DFT results

formula; space group; method; remark; result
WNi2; P6/mmm; MEAM (force field); -; "unit-cell volume (Z = 1) 35.40 Å³; volume per atom 11.80 Å³"
PbCl2 (lead chloride); P63mc; LDA; doubtful: it relaxed to a cell whose proportions differ from the given one's by over 8%; "unit-cell volume 163.1 Å³; number of formula units Z 2"
C24H20AlCl4P; I-4; r2SCAN+rVV10; -; "unit-cell volume 1131 Å³; number of atoms in the cell 100"
RbO; P-62m; PET-OMat-S (machine-learned potential); -; unit-cell volume (12 atoms) 265.4 Å³